* trigonal Ba2Mg12Al7 (P-3): r2SCAN theoretical bandgap 0.00 eV
* monoclinic LiCuZnGeO4 (Pc): HSE06 theoretical bandgap 1.73 eV
* monoclinic Ca4SbBr5 (C2/m): LDA theoretical bandgap 1.28 eV
* cubic ScRhTe (F-43m): HSE06 theoretical bandgap 0.99 eV